First-principles data

Calculations on LuPu$_2$O$_4$ (lutetium plutonium oxide) (space group Fd-3m) with hybrid DFT (HSE06) yield a theoretical direct band gap of 0.14 eV.

Calculations on YHf3Rh4 (space group R-3m) with DFT (r2SCAN) yield a d$_{NN}$(Hf–Rh) of 2.61 Å and a d$_{NN}$(Y–Rh) of 3.05 Å.